Computed values

r²SCAN run on Ta2RuNiSn2 in I-42d finished: volume of the unit cell (24 atoms) = 447.3 Å³
r2SCAN+D3(BJ)-ATM run on NaLi2AgI4 in I-42m finished: unit cell volume (16 atoms) = 565.4 Å³
SevenNet-l3i5 (machine-learned potential) run on MgZn3Si4N8 in R-3m finished: volume of the unit cell (hexagonal axes, 48 atoms) = 423.2 Å³
r²SCAN run on Cs2CaO2 in Ibam finished: unit-cell volume = 493.2 Å³, number of atoms in the cell = 20
PET-OMat-S (machine-learned potential) run on GaAl5P6 in Pmm2 finished: unit-cell volume (Z = 1) = 250.6 Å³
r²SCAN run on FeCo2NiN in P4/mmm finished: cell volume V (5 atoms) = 51.56 Å³
r2SCAN+rVV10 run on Ag2HgCl4 in I-4 finished: conventional cell volume (Z = 2) = 335.0 Å³, volume per atom = 23.93 Å³
rVV10 run on C26H20N2O4Te4 in C2/c finished: volume of the conventional unit cell (Z = 4) = 2696 Å³
GGA-PBE run on Al5Cu4Ni in C2/m finished: unit cell volume (Z = 2) = 277.0 Å³
r²SCAN run on CuReN2 in P63/mmc finished: cell volume V = 85.52 Å³, number of atoms in the cell = 8
r2SCAN+rVV10 run on InI2Br in P-1 finished: volume of the conventional unit cell (8 atoms) = 293.0 Å³
GFN1-xTB (tight binding) run on B4N3As in Imm2 finished: unit cell volume = 165.1 Å³, number of atoms in the cell = 16
r²SCAN run on Zn3Sb4O6F6 in I-43m finished: volume of the unit cell = 544.5 Å³, number of atoms in the cell = 38
PET-OMat-S (machine-learned potential) run on Be2BVO6 in R3 finished: volume of the conventional unit cell (hexagonal axes) = 284.8 Å³, number of atoms in the cell = 30
HSE run on SrCa(O2)2 in I41/amd finished: unit cell volume = 313.7 Å³, number of formula units Z = 4
r²SCAN run on NiPd7B4 in Cm finished: cell volume (Z = 2) = 296.9 Å³
GGA-PBEsol run on BaNb7O9 in P4/mmm finished: unit-cell volume = 215.4 Å³, number of formula units Z = 1
r2SCAN+rVV10 run on Cu2Ni6O7(OH)2 in C2/m finished: unit cell volume = 332.9 Å³, number of atoms in the cell = 38, volume per atom = 8.760 Å³
r²SCAN run on HfTi2TaN4 in C2/m finished: volume of the unit cell (32 atoms) = 329.0 Å³
r²SCAN run on La11Ru12C18 in I-43m finished: unit cell volume (Z = 2) = 1322 Å³, volume per atom = 16.12 Å³
MACE-MPA-0 (machine-learned potential) run on InSnAu4Sb2Bi4 in Pm finished: unit cell volume = 335.4 Å³, number of atoms in the cell = 12
PET-OMat-S+D3(BJ) (machine-learned potential) run on cubic yttrium sesquioxide finished: cell volume (80 atoms) = 1188 Å³
GGA-PBE run on ZnMnTe2 in C2/m finished: unit cell volume (8 atoms) = 191.7 Å³
r²SCAN run on rock-salt magnesium selenide finished: unit-cell volume (Z = 4) = 163.9 Å³
Stillinger-Weber (force field) run on CdHgZn2Te4 in P3m1 finished: cell volume = 247.6 Å³, number of formula units Z = 1
GGA-PBE run on SnHfSi2O8 in Pmmm finished: volume of the unit cell = 126.6 Å³, number of atoms in the cell = 12
GGA-PBEsol run on Cs4PdNiAs4 in C2/m finished: conventional cell volume = 637.7 Å³, number of atoms in the cell = 20, volume per atom = 31.88 Å³
GGA-PBEsol run on HgZnO2 in R3m finished: unit cell volume (hexagonal axes) = 338.6 Å³, number of formula units Z = 6
r²SCAN run on HgCd2ZnTe4 in I-4 finished: cell volume V = 535.8 Å³, number of formula units Z = 2, volume per atom = 33.49 Å³
GGA-PBE run on SrMgFeH6 in F-43m finished: cell volume V = 341.8 Å³, number of atoms in the cell = 36
GGA-PBEsol run on Hf2ZrN in Pnna finished: volume of the unit cell (Z = 4) = 276.1 Å³, volume per atom = 17.26 Å³
r²SCAN run on CaAuZn2Al4 in P4/mmm finished: unit cell volume (8 atoms) = 150.5 Å³